Crystal	Space group	System	Theory	Remark	Result
triclinic In₄Sn₃O₁₂	P-1, #2	-	r2SCAN	-	C24 8.7 GPa; C25 -14.5 GPa; C26 7.0 GPa; C34 -0.6 GPa; C35 22.7 GPa; C36 -20.0 GPa
trigonal Nb₂VTe₂Se₄	P3m1, #156	-	r2SCAN+rVV10	-	N(E_F) including spin-orbit coupling 0.28 per eV per atom
Ba2Mg(BO3)2	R-3m	-	r2SCAN	-	Fröhlich polaron coupling constant for holes 4.74; E_b (hole polaron) 266 meV; averaged LO-phonon energy E_LO 54 meV
orthorhombic NdRhIn₂	Cmcm, #63	(010) facet	r2SCAN	-	surface energy σ 0.94 J m-2
hexagonal CaGa₂	P6₃/mmc, #194	(10-10) facet, terminated by half a plane of Ca, with Ga beneath	r2SCAN	-	surface energy σ 1.25 J m-2
tetragonal Sr₂FeTcO₆	I4/m, #87	-	r2SCAN+U	-	unscreened Drude plasma energy 2.11 eV; energy of the lowest-lying plasmon 0.91 eV; width of the transparent region above the plasmon frequency 0.61 eV; solar absorptance of an opaque sample 77 %; T_vis of a 10 nm film 82 %; energy width ΔE of the hyperbolic window 0.00 eV
monoclinic SrSe₃	Pc, #7	-	r2SCAN+rVV10	-	density 4.77 g/cm3; signed distance to the hull of all other phases (positive above) 45 meV per atom; cohesive energy 3.66 eV per atom
TaTiW2	Imm2	-	MACE-MPA-0 (machine-learned potential)	-	shear modulus (VRH average) 86.59 GPa; modulus of elasticity (Hill average) 231.0 GPa; Poisson's ratio ν_H in the Hill approximation 0.334; longitudinal wave velocity of the polycrystalline aggregate 4.829 km/s; transverse wave speed c_T in a polycrystalline solid 2.412 km/s; Θ_D (elastic) 315.6 K
trigonal BaSi2	P-3m1	-	LDA	-	electronic density of states near the Fermi level (within about 0.2 eV) 0.367 states/eV per atom; Fermi velocity averaged over the Fermi surface 5.916 10⁵ m/s
V(SO4)F	P-1	-	r2SCAN+U	-	C44 61.4 GPa; C55 47.8 GPa; C66 18.5 GPa; C14 12.5 GPa; C15 2.1 GPa; C16 6.3 GPa
Ga2SiSe	Fdd2	-	r2SCAN-L	-	cell volume per atom 23.3 Å3/atom
orthorhombic ZnBe₂S₃	Fdd2, #43	-	r2SCAN	-	n(Zn 3d) per atom summed over filled states 10; mean energy of the filled zinc 3d states measured from the valence band edge -6.06 eV; n(S 3p) per atom summed over filled states 4.7; mean energy of the filled sulfur 3p states measured from the valence band edge -2.70 eV
tetragonal ZnGaAlTe₄	I-4, #82	at 600 K	r2SCAN+rVV10	-	κ_ph 2.9 W/(m K); lattice thermal conductivity κ_l in the absence of isotopic disorder 3.0 W/(m K); κ_L at 100 nm grain size 1.9 W/(m K); lattice thermal diffusivity 2.2 mm²/s; ρc_v 1.35 MJ/(m³ K); heat-capacity-weighted relative anharmonic linewidth (% of phonon frequency) 2.3
In3Ba2SrAsSb2	Amm2	-	r2SCAN	doubtful	cell volume per atom 33.7 Å3/atom
rhombohedral CsRbAl₂I₈	R-3, #148	-	r2SCAN+rVV10	-	cell volume per atom 45.4 Å3/atom
bixbyite In₂O₃	Ia-3, #206	(Si_{In} + V_{In}) complex	HSE06	the host may rearrange around Si_In–v_In(+2); the host may rearrange around v_In(+1)	association energy for (Si_{In}-V_{In})⁺² formed from Si_{In}⁺¹ + V_{In}⁺¹ (isolated defects minus complex) 1.07 eV